First-principles data

Formula; Space group; Functional; Remark; Result
cubic cobalt aluminate; Fd-3m, No. 227; Boltzmann equation in r2SCAN+U; without scattering by spins; "κ_lat anisotropy ratio (max/min) at 300 K from BTE calculations using r2SCAN with a Hubbard U correction 1.00; smallest principal value of the lattice thermal conductivity tensor at 300 K from the Boltzmann transport equation with r²SCAN+U 30.69 W/(m·K); average lattice thermal conductivity at 300 K from the Boltzmann transport equation with r2SCAN+U 30.69 W/(m·K)"
low-temperature tetragonal La2NiO4; -; Boltzmann equation in r2SCAN+U; without scattering by spins; "κ_lat anisotropy ratio (max/min) at 300 K from BTE calculations using r2SCAN with a Hubbard U correction 1.05; smallest principal value of the lattice thermal conductivity tensor at 300 K from the Boltzmann transport equation with r²SCAN+U 2.76 W/(m·K); average κ_lat (r2SCAN+U, 300 K) 2.81 W/(m·K)"
Ba3Mn2O8; R-3m; Boltzmann equation in r2SCAN+U; without scattering by spins; "κ_lat anisotropy ratio (max/min) at 300 K from BTE calculations using r2SCAN with a Hubbard U correction 1.19; smallest principal value of the lattice thermal conductivity tensor at 300 K from the Boltzmann transport equation with r²SCAN+U 0.93 W/(m·K); average κ_lat (r2SCAN+U, 300 K) 0.983 W/(m·K)"
orthorhombic NiO3Pt; Pna21, No. 33; Boltzmann equation in r2SCAN+U; without scattering by spins; "κ_lat anisotropy ratio (max/min) at 300 K from BTE calculations using r2SCAN with a Hubbard U correction 1.14; smallest principal value of the lattice thermal conductivity tensor at 300 K from the Boltzmann transport equation with r²SCAN+U 25.43 W/(m·K); average κ_lat (r2SCAN+U, 300 K) 27.4 W/(m·K)"